Formula	Space group	Theory	Conduction spin splitting coefficient α [eV Å]
cubic CoHf6Cl15	No. 229	r2SCAN+SOC	0.00